Hf3CoAl3Ge2 in P-62m
functional: r²SCAN
ε_2^inter(0.5 eV): 44
ε_2^inter(0.75 eV): 25
ε_2^inter(1 eV): 21
ε_2^inter(1.25 eV): 23
ε_2^inter(1.5 eV): 21
ε_2^inter(2 eV): 24

TiPd14Cu in P4/mmm
functional: r²SCAN
enthalpy of formation: -0.20 eV per atom

CrPd6Ag in P4/mmm
functional: r2SCAN with spin–orbit coupling
magnetic anisotropy energy density: -0.48 MJ/m³
magneto-crystalline anisotropy energy E_MCA: -0.36 meV per magnetic atom

CaYRh2 in P4/mmm
functional: r²SCAN
ε′(633 nm): -5.7
Im(ε) at 633 nm: 9.6

YFePt6 in P4/mmm
functional: r²SCAN
unscreened free-electron (Drude) plasma energy: 4.20 eV
lowest principal unscreened plasma frequency: 3.85 eV
first (lowest) plasmon energy: 22.45 eV
total solar absorptance of an opaque surface: 38 %
light transmittance τ_v of a 10 nm layer: 13 %
width of the hyperbolic frequency range: 0.00 eV

SnPb3Ge4 in P3m1
functional: r²SCAN
volumetric mass density: 6.909 g/cm³
⟨d_NN⟩: 2.639 Å
unit-cell edge length a: 4.390 Å
lattice constant c: 14.85 Å
⟨d_NN⟩ (Pb site, 4-fold coordination): 2.848 Å

KLiZn3O4 in Cm
functional: r²SCAN
V/N: 12.2 Å^3/atom

Nb2Pd9Cu in P4/mmm
functional: r²SCAN
elastic stiffness C11: 282 GPa
elastic stiffness C12: 153 GPa
elastic stiffness C13: 159 GPa
elastic stiffness C33: 264 GPa
elastic stiffness C44: 106 GPa
elastic stiffness C66: 104 GPa

PuO2(NO3) in Imm2
functional: HSE06
computed direct band gap: 3.39 eV

CeCoSb2 in P4/nmm
functional: r²SCAN
enthalpy of formation: -0.69 eV per atom

Ag7BiSe6 in R3
functional: r²SCAN
distance between the nearest silver and selenium atoms: 2.64 Å
distance between the nearest bismuth and selenium atoms: 2.88 Å

bcc W (110) with a Nb3B2 (110) overlayer
functional: r2SCAN+rVV10
interfacial work of separation: 7.10 J/m2
minimum interfacial distance: 2.26 Å
work function of Nb3B2 minus that of W: 0.00328 eV

Au2AlBSe4 in I-4
functional: GGA-PBEsol
lowest optical phonon frequency at Γ (imaginary shown as negative): -25.93 cm-1

Mg5Au in Cmcm
functional: r²SCAN
remark: metallic, and in good metals electrons carry most of the heat
Pugh's ratio B/G: 2.13
longitudinal sound velocity: 4.23 km s⁻¹
transverse sound velocity: 2.27 km s⁻¹
v_m: 2.54 km s⁻¹
θ_D: 273 K
glass limit of κ_lat: 0.64 W m⁻¹ K⁻¹

ScAsO3 in R3m
functional: r²SCAN
ordinary refractive index: 1.977
n (E ∥ c): 1.850

Mn2PtS6 in C2/m
functional: r2SCAN+rVV10 and HSE06
high-frequency relative permittivity: 12.5
lattice contribution to the permittivity ε_latt: 4.02
index of refraction: 3.53
birefringence δ: 1.627
sub-bandgap reflectance: 0.312
electronic polarisability: 32.5 Å³ per formula unit